Formula  Symmetry  Theory  Remark  Result
Na2CaMgAs2  P-4m2  GGA-PBEsol  -  unit cell volume (Z = 1) 154.2 Å³; volume per atom 25.71 Å³
K1 Na2 P1  Fm-3m, No. 225  GGA-PBEsol  -  volume of the conventional unit cell 367.5 Å³; number of atoms in the cell 16
PtTiSF6  P21  r2SCAN+U+rVV10  -  cell volume 255.6 Å³; number of formula units Z 2
Bi1 Fe1 O6 Pb1 Sr1  F-43m, No. 216  PBEsol+U  not the ground state; doubtful  unit cell volume (Z = 4) 530.6 Å³; volume per atom 13.27 Å³
rock-salt BaO  Fm-3m  rigid-ion Morse (force field)  -  unit cell volume 166.5 Å³; number of atoms in the cell 8; volume per atom 20.81 Å³
LuY2Fe3Co6  R-3m  GGA-PBEsol  -  volume of the conventional unit cell (hexagonal axes, Z = 3) 501.3 Å³
Cu2 Hg1 Se1 Sn1 Te3  Cm, No. 8  r²SCAN  -  volume of the conventional unit cell (Z = 2) 461.1 Å³
Al3 C3 Y1  P6_3/mmc, No. 194  PET-MAD-S 1.6 (machine-learned potential)  -  unit cell volume (Z = 2) 175.7 Å³
C2 Si1 Ti1  P6_3mc, No. 186  PET-OMat-S (machine-learned potential)  -  unit cell volume 95.42 Å³; number of formula units Z 2
As2 Ga4 P1 Sb1  R3m, No. 160  GFN1-xTB (tight binding)  -  cell volume (hexagonal axes, 24 atoms) 594.9 Å³
As1 B3 P2  P3m1, No. 156  GGA-PBEsol  -  cell volume 73.38 Å³; number of formula units Z 1
GaAlN2  P4/mmm  GGA-PBEsol  -  unit cell volume 35.46 Å³; number of atoms in the cell 4; volume per atom 8.865 Å³
Ni3Pt5Si4  I-42m  HSEsol  -  conventional cell volume 333.4 Å³; number of formula units Z 2; volume per atom 13.89 Å³
Al1 La1 O6 Sc1 Y1  R3, No. 146  MACE-MPA-0 (machine-learned potential)  -  volume of the unit cell (hexagonal axes) 427.5 Å³; number of atoms in the cell 30; volume per atom 14.25 Å³
Br2 I2 In1 K1 Rb2  P2/m, No. 10  LAK  -  volume of the unit cell 350.4 Å³; number of formula units Z 1
Fe2 Ga1 Rh1  F-43m, No. 216  r²SCAN  -  volume of the unit cell 204.2 Å³; number of atoms in the cell 16; volume per atom 12.76 Å³
ReO3-type CaHfF6  -  GGA-PBE  -  volume of the conventional unit cell 633.6 Å³; number of formula units Z 4; volume per atom 19.80 Å³
InGaNAs  R3m  SevenNet-0 (machine-learned potential)  -  volume of the unit cell (hexagonal axes) 236.6 Å³; number of formula units Z 3
SiC2N4  Pn-3m  HSE  -  cell volume V (Z = 2) 292.2 Å³; volume per atom 20.87 Å³
Cd2 Mg3 Se6 Zn1  P1, No. 1  HSE  -  conventional cell volume (12 atoms) 319.6 Å³; volume per atom 26.63 Å³
Cr1 Ir6 Zr1  P4/mmm, No. 123  r²SCAN  doubtful  unit cell volume (Z = 1) 117.6 Å³
Cl4 Cu1 Li3  R3m, No. 160  GGA-PBEsol  -  unit cell volume (hexagonal axes) 470.3 Å³; number of atoms in the cell 24; volume per atom 19.60 Å³
Bi1 K1 Nb2 O6  I-42m, No. 121  DFT-LDA  -  cell volume 252.5 Å³; number of atoms in the cell 20; volume per atom 12.63 Å³
Al3 Fe4 Si1  I4/mmm, No. 139  r²SCAN  -  volume of the conventional unit cell 187.8 Å³; number of formula units Z 2